First-principles data

Formula & Space group & Case & Functional & Remark & Result \\
\hline
α-quartz SiO$_2$ & - & O vacancy paired with C incorporated on the O sublattice & DFT (r2SCAN) & the host may rearrange around C_O–v_O(+4); C_O–v_O(+4) may not be converged & metastable ε(3+/4+) − E$_v$ -0.33 eV \\
baddeleyite-type HfO$_2$ & - & Sn incorporated on the Hf sublattice paired with Ca incorporated on the Hf sublattice & hybrid DFT (HSE06) & - & metastable ε(2-/-) − E$_v$ 1.10 eV; metastable E$_c$ − ε(2-/-) 4.58 eV; metastable ε(3-/2-) − E$_v$ 5.21 eV; metastable E$_c$ − ε(3-/2-) 0.48 eV \\
HfZrO4 & Pc & interstitial O next to interstitial O, an ordered alloy & hybrid DFT (HSE06) & O_i–O_i(-4) may not be converged & metastable ε(4-/3-) − E$_v$ 1.68 eV; metastable E$_c$ − ε(4-/3-) 3.91 eV \\
β-Ga$_2$O$_3$ & C2/m & C incorporated on the O sublattice paired with Be incorporated on the Ga sublattice & hybrid DFT (HSE06) & Be_Ga–C_O(+5) has rearranged away from the named sites; Be_Ga–C_O(+5) may not be converged & metastable ε(4+/5+) − E$_v$ 2.94 eV; metastable E$_c$ − ε(4+/5+) 1.24 eV \\
zinc-blende CdTe & F-43m & Na on Cd's site next to P on Te's site & hybrid DFT (HSE06) & the host may rearrange around Na_Cd–P_Te(+2); a lower state of Na_Cd–P_Te(+1) may be missing & metastable ε(+/2+) − E$_v$ 0.23 eV; metastable E$_c$ − ε(+/2+) 1.29 eV \\